Computed values

Task: estimate the r²SCAN+SOC result for electron carriers in SrSiO3 in Pm-3m, no. 221.
Answer: S (900 K, doping 1e+18 cm⁻³) -498 uV/K, S (900 K, doping 1e+19 cm⁻³) -302 uV/K and S (900 K, doping 1e+20 cm⁻³) -127 uV/K

Q: What does r²SCAN+SOC give for holes in Ba4HfO6 in R-3c?
A: The S (900 K, doping 1e+18 cm⁻³) is 768 uV/K, the S (900 K, doping 1e+19 cm⁻³) is 570 uV/K, the S (900 K, doping 1e+20 cm⁻³) is 374 uV/K and the S (900 K, doping 1e+21 cm⁻³) is 191 uV/K.

Task: estimate the HSE06+SOC result for p-type carriers in TlBiS2 in R-3m, no. 166.
Answer: S (900 K, doping 1e+18 cm⁻³) 39 uV/K, S (900 K, doping 1e+19 cm⁻³) 279 uV/K and S (900 K, doping 1e+20 cm⁻³) 205 uV/K

Task: estimate the HSE06+SOC result for electrons in CdGaSbTe in R3m.
Answer: S (900 K, doping 1e+18 cm⁻³) -242 uV/K and S (900 K, doping 1e+19 cm⁻³) -146 uV/K